Calculated properties

## BiZnCoO5 in P21/c
r2SCAN+U results
electron density of states mass: 0.46 m_e
effective density of conduction states at 300 K: 7.8e+18 per cm³
distance to the next conduction band of its spin: 0.74 eV
hole mass: 9.4 m_e
hole density of states mass: 13 m_e
effective density of valence states at 300 K: 1.1e+21 per cm³

## RuCuF6 in P-31c
PBEsol results
volume: 12.2 Å³/atom

## Ba₆S₃Se₂Te in C2/m, #12
r2SCAN+rVV10 results
rms displacement along one axis at 0 K (Ba): 0.040 Å
rms displacement along one axis at 0 K (Te): 0.040 Å
rms displacement along one axis at 0 K (Se): 0.047 Å
rms displacement along one axis at 0 K (S): 0.058 Å

## Ti3Sn2O10 in Cmm2
r2SCAN results
density: 5.40 g/cm³
energy above competing phases: 36 meV/atom
cohesive energy: 5.97 eV/atom

## InNSr in P4/nmm, #129
WC results
calculated band gap: 0.00 eV

## C₁₈H₂₄I₂ in P1̄, #2
r2SCAN+rVV10 results
field gradient Vzz (I): 90.7 ×10²¹ V/m²
field gradient's asymmetry (I): 0.05
quadrupole coupling size (I): 1508 MHz
highest NQR line (I): 452 MHz

## F₆InNaTl₂ in Fm3̄m, #225
r2SCAN results
volume: 16.2 Å³/atom

## CoSc₂Si₂ in C2/m, #12, (001) slab, Sc-terminated, with Si beneath
r2SCAN results
tensile surface stress averaged over directions: 1.7 N/m